Task: estimate the PET-MAD, harmonic, on a structure that the potential relaxed and DFT didn't result for Th2SiP6O21 (P21).
Answer: MLIP vibrational entropy S_vib at 298 K 510 J/(mol K)